Simulation summary

We ran r²SCAN on ScWCr (space group Imma) and found that its density of electronic states at ε_F is 1.00 per eV per atom.
When CuAl2-type NiTa2 (space group I4/mcm, no. 140) is calculated with r²SCAN, the density of electronic states at ε_F is 0.85 per eV per atom.
We ran r²SCAN on AuAgHf2 (space group P4mm, no. 99) and found that its density of electronic states at ε_F is 0.49 per eV per atom.
When Y5Si3 (space group I4/mcm, no. 140) is calculated with r²SCAN, the density of electronic states at ε_F is 0.64 per eV per atom.
When Sc8Zn2In (space group C2/m) is calculated with r²SCAN, the density of electronic states at ε_F is 0.80 per eV per atom.
When Ta2Y2C3 (space group C2/m, no. 12) is calculated with r²SCAN, the density of electronic states at ε_F is 0.35 per eV per atom.
We ran r²SCAN on YTaCo4B4 (space group P4/mmm) and found that its density of electronic states at ε_F is 0.51 per eV per atom.
When Ca2Ru2CAs2 (space group C2/m) is calculated with r²SCAN, the density of electronic states at ε_F is 0.47 per eV per atom.
We ran r²SCAN on RuCoScSi2 (space group I-4m2, no. 119) and found that its density of electronic states at ε_F is 0.37 per eV per atom.
When Mn7GaN2 (space group P4/mmm) is calculated with r²SCAN, the density of electronic states at ε_F is 0.45 per eV per atom.
When Sn5IrLa (space group P4/mmm, no. 123) is calculated with r²SCAN, the density of electronic states at ε_F is 0.51 per eV per atom.
When Zn4IrRhGe2 (space group P-6m2, no. 187) is calculated with r²SCAN, the density of electronic states at ε_F is 0.18 per eV per atom.